La8GeSe4S3 (space group R-3m), Br substituting for Se (site 2 of 2), 25% Br by DFT-r2SCAN -> average DOS within approximately ±0.4 eV of the Fermi level 0.467 states/eV per atom
In<sub>3</sub>Al<sub>4</sub>P<sub>4</sub>Bi<sub>3</sub> (space group R3m, rhombohedral) by DFT (LDA) -> average DOS within approximately ±0.4 eV of the Fermi level 0.319 states/eV per atom